DFT results

AuTiP (space group P2₁/m, #11) by r2SCAN+rVV10 → cell volume 1273 Å³, number of atoms in the cell 78
BiSn₄In₄Sb₃ (space group Cm, #8) by DFT (r2SCAN) → cell volume 715.2 Å³, number of formula units Z 2
RbUO3 (space group Pm-3m) by PBEsol+U → cell volume (Z = 1) 81.14 Å³, volume per atom 16.23 Å³
AgBa₂As (space group R3̄m, #166) by DFT-LDA → cell volume (hexagonal axes, Z = 3) 431.1 Å³
ordered Mn₃Si₀.₅Ge₁.₅ (space group R3m, #160) by DFT (r2SCAN) → cell volume (hexagonal axes, 30 atoms) 438.2 Å³
diyttrium triselenide (space group R3̄m, #166) by rev-vdW-DF2 → cell volume (hexagonal axes, Z = 3) 422.7 Å³
FeRh2Se4 (space group C2/m) by DFT (r2SCAN) → cell volume 267.3 Å³, number of formula units Z 2
KCu3O4 (space group P4/mmm) by hybrid DFT (HSE06) → cell volume 120.9 Å³, number of atoms in the cell 8
VTiO₄ (space group I4̄m2, #119) by CHGNet 0.3.0 (machine-learned potential) → cell volume 139.8 Å³, number of atoms in the cell 12
Al₂InP₂Sb (space group P3m1, #156) by PET-MAD-S 1.6 (machine-learned potential) → cell volume 148.2 Å³, number of atoms in the cell 6, volume per atom 24.69 Å³
elemental iron (space group Fm3̄m, #225) by WC → cell volume (4 atoms) 40.00 Å³, volume per atom 9.999 Å³
ferroelectric sodium nitrite by DFT (PBE) → cell volume 111.8 Å³, number of atoms in the cell 8